Computed values

C9H14CuF3O3S in P-1, triclinic
functional: r2SCAN+rVV10
volume: 9.3 Å³/atom

Sr2CdUO6 in P21/c, monoclinic, for T = 300 K
functional: r²SCAN
frequency below which phonons contribute 50% of κ_L in 100 nm grains: 57 cm-1
frequency below which phonons contribute 90% of κ_L in 100 nm grains: 453 cm-1

Y2CuP2O in C2/m, monoclinic
functional: r²SCAN
P a-axis RMS displacement at 298 K: 0.073 Å
r.m.s. amplitude of vibration of phosphorus parallel to the b axis at 298 K: 0.078 Å
rms displacement of P along c at 298 K: 0.081 Å
O a-axis RMS displacement at 298 K: 0.085 Å
r.m.s. amplitude of vibration of oxygen parallel to the b axis at 298 K: 0.074 Å
rms displacement of O along c at 298 K: 0.082 Å

CuAl(11-2) on top of cubic C(110)
functional: r2SCAN+rVV10
shortest nearest-neighbour distance across the interface: 2.03 Å

Y2ReC2 in Pnma
functional: r²SCAN
bare Drude plasma energy: 2.61 eV
lowest unscreened intraband plasma energy over electric-field directions: 2.20 eV
absorptance averaged over the solar spectrum in the opaque limit: 55 %
visible light transmission (VLT) through a 10 nm film: 34 %
avg. Im ε_inter for λ from 800 to 2500 nm: 17

TiMoS2Se2 in P-6m2, hexagonal
functional: rSCAN
DOS near E_F (about ±0.2 eV): 0.420 states/eV per atom

CrPdFe3Ni in R3m, rhombohedral
functional: r²SCAN
mass per unit volume: 8.098 g/cm³
mean distance to the closest neighbouring atom: 2.512 Å
unit-cell parameter a: 4.844 Å
cell length c: 11.65 Å
average distance d_avg from Ni to the 6 nearest atoms: 2.392 Å
average distance d_avg from Fe to the 6 nearest atoms: 2.412 Å

Sr2FePaO6 in Fm-3m, cubic
functional: r2SCAN+U
absolute value of the spin moment μ_S at the Fe site (SOC included): 4.00 Bohr magnetons

C19H17NS in P-1
functional: r2SCAN+rVV10
electric field gradient V_zz at N: -9.65 ×10²¹ V/m²
nitrogen electric field gradient (EFG) asymmetry parameter: 0.48
size of the N NMR quadrupolar coupling C_Q: 4.77 MHz
max. NQR freq. (N): 4.15 MHz
electric field gradient V_zz at S: -31.7 ×10²¹ V/m²
sulfur electric field gradient (EFG) asymmetry parameter: 0.55

ZrTi2Fe in P4/mmm, tetragonal
functional: r²SCAN
enthalpy of formation: -0.04 eV per atom

In2Al3P4As in Imm2
functional: r²SCAN
relative permittivity ε_r (electronic contribution, averaged over directions): 8.421
directionally averaged long-wavelength refractive index: 2.902

SrNi(PO4)2 in C2/m, monoclinic
functional: r2SCAN+U
conduction-band effective mass: 2.50 m_0

YCo3O6 in C2/m, monoclinic, Co antisite on the Y site
functional: r2SCAN with HSE06 band edges
remark: further charges may be stable
number of singly occupied orbitals in the 0 charge state: 4
number of singly occupied orbitals in the -1 charge state: 3
number of singly occupied orbitals in the -2 charge state: 2

vacancy-ordered double perovskite Rb2WCl6 in Fm-3m, cubic
functional: v2-sregTM
DOS near E_F (about ±0.2 eV): 1.281 states/eV per atom

NiTi2S4 in C2/m, monoclinic, under 2 GPa
functional: GFN1-xTB (tight binding)
remark: doubtful: it relaxed to a cell whose proportions differ from the given one's by over 8%
calculated E_gap: 0.00 eV

BaNi2Sn in R-3m, rhombohedral
functional: r²SCAN
bare Drude plasma energy: 4.67 eV
lowest unscreened intraband plasma energy over electric-field directions: 1.42 eV
energy of the lowest plasmon mode: 10.78 eV
absorptance averaged over the solar spectrum in the opaque limit: 47 %
visible light transmission (VLT) through a 10 nm film: 36 %
hyperbolic bandwidth: 0.64 eV

RuIn3 in P42/mnm
functional: HSEsol
calculated E_gap: 0.50 eV

BaGa12O19 in P63mc
functional: r²SCAN
largest longitudinal piezoelectric stress constant: 0.91 C/m²
maximum longitudinal piezoelectric coefficient d_33*: 3.9 pC/N
largest shear piezoelectric strain coefficient: 3.6 pC/N
magnitude of the hydrostatic piezoelectric coefficient d_h: 2.6 pC/N
largest longitudinal open-circuit electric field per unit uniaxial stress: 28.0 mV m/N
largest squared electromechanical coupling coefficient for thickness vibration: 2.2 %

K2Ti4O9 in C2/m, monoclinic, for T = 300 K
functional: r²SCAN
κ_L,a: 1.2 W/(m·K)
κ_ph ∥ b: 4.2 W/(m·K)
lattice thermal conductivity along the c axis: 2.2 W/(m·K)

Ag2GeSiTe4 in Fmm2, Ga substituting for Ge, 1 in 4
functional: MACE-MPA-0 (machine-learned potential)
substitutional energy: -0.57 eV

Y3NbO7 in C2221, orthorhombic, conduction-band electrons
functional: HSE06 with spin–orbit coupling
peak relaxation-time-normalized power factor at room temperature: 9.0 ×10¹⁰ W/(m K² s)
peak relaxation-time-normalized power factor at 600 K: 21 ×10¹⁰ W/(m K² s)
peak relaxation-time-normalized power factor at 900 K: 28 ×10¹⁰ W/(m K² s)

In2AlSb3 in I-4m2, tetragonal, Mg substitutional on In
functional: r2SCAN+rVV10 with HSE06 band edges
acceptor ionization energy (0/−1): 0.02 eV
(0/−1) acceptor level below the conduction band: 0.91 eV

Cu2Ga2TeS3 in C2, monoclinic
functional: HSE06 with spin–orbit coupling
undoped Seebeck coefficient along the best-conducting direction at 900 K: -625 uV/K
thermoelectric power of the undoped crystal along its second-best conducting axis at 900 K: -618 uV/K
thermopower S at 900 K (undoped, direction of third-highest electrical conductivity): -611 uV/K

Al(110) on top of TlBiTe2(10-14)
functional: r2SCAN+rVV10
remark: this method failed a lab check: work of separation
interfacial work of separation: 0.836 J m⁻²

FrLuTe2 in P63/mmc, hexagonal
functional: r²SCAN
volume: 39.2 Å³/atom

LaNiPt in P-6m2, hexagonal
functional: r²SCAN
reflectivity for light of wavelength 450 nm: 53 %
reflectivity for light of wavelength 550 nm: 54 %
reflectivity for light of wavelength 633 nm: 54 %
reflectivity for light of wavelength 650 nm: 55 %

LaMgRh in Pnma, orthorhombic
functional: r²SCAN
λ_dip (reflectance): 700 nm
reflectivity at the dip: 49 %

Rh2CoPb in I4/mmm, tetragonal
functional: PBEsol
Hill-averaged Young's modulus: 162.7 GPa
single-crystal elastic constant C11: 229.2 GPa
single-crystal elastic constant C12: 164.6 GPa
single-crystal elastic constant C13: 174.7 GPa
single-crystal elastic constant C33: 262.4 GPa
single-crystal elastic constant C44: 87.33 GPa

Pd4InGa3 in R3
functional: r²SCAN
imaginary part of the dielectric constant due to interband transitions at 3 eV: 14
imaginary part of the dielectric constant due to interband transitions at 5 eV: 6.5

HgBiAs in R3m, rhombohedral
functional: r2SCAN+rVV10
reflectivity for light of wavelength 450 nm: 61 %
reflectivity for light of wavelength 550 nm: 56 %
reflectivity for light of wavelength 633 nm: 50 %
reflectivity for light of wavelength 650 nm: 50 %

La3IrPd in C2/m, monoclinic
functional: r²SCAN
g(E_F): 0.79 per eV per atom

SrCaVF6 in P-31c, trigonal, for T = 300 K
functional: r2SCAN+U
percentage ratio of third-order to harmonic forces under classical thermal sampling: 23
Γ_4ph as a percentage of Γ_total for heat-carrying phonons: 11
percentage contribution of tunneling to thermal conductivity: 16